DFT results

RbLa20Ag3S32 [I-4] by r2SCANh => cell volume V (112 atoms) 2696 Å³
Mg₄TiNbRh₄ [Cmmm] by r²SCAN => cell volume V (Z = 2) 328.0 Å³, volume per atom 16.40 Å³
GaInPSb [C2/m] by LDA => cell volume V (8 atoms) 168.1 Å³
Ag2SnGeTe4 [Fmm2] by PBEsol => cell volume V 1003 Å³, number of formula units Z 4
rhombohedral cesium lead trifluoride by vdW-DF-cx => cell volume V (hexagonal axes) 665.1 Å³, number of formula units Z 6, volume per atom 22.17 Å³
Ca4TeSF4 [Cmmm] by r²SCAN => cell volume V 363.7 Å³, number of atoms in the cell 20, volume per atom 18.18 Å³
KNaNiF₆ [F-43m] by r2SCAN+U => cell volume V 474.5 Å³, number of formula units Z 4, volume per atom 13.18 Å³
CsLiHgTe2 [Cmme] by PBEsol => cell volume V 697.6 Å³, number of formula units Z 4
SrPo₄Te₃ [P3₁21] by r2SCAN+rVV10 => cell volume V 885.4 Å³, number of formula units Z 3
BaAs [C2/m] by r2SCAN+rVV10 => cell volume V 263.6 Å³, number of atoms in the cell 8
Tl₄ZrTe₄ [P-1] by r²SCAN => cell volume V 313.0 Å³, number of atoms in the cell 9, volume per atom 34.78 Å³
Ta₄Pd₃Se₁₆ [C2/m] by r2SCAN+rVV10 => cell volume V 1019 Å³, number of formula units Z 2
LiBa₂CuAs₂ [P-6m2] by N12 => cell volume V 151.5 Å³, number of formula units Z 1
cesium tin triiodide [Pnma] by r2SCAN+rVV10 => cell volume V 910.8 Å³, number of atoms in the cell 20, volume per atom 45.54 Å³
K₃VO₈ [I-42m] by r2SCAN+D3(BJ) => cell volume V 333.7 Å³, number of atoms in the cell 24
neodymium mononitride [Fm-3m] by r²SCAN => cell volume V 133.7 Å³, number of atoms in the cell 8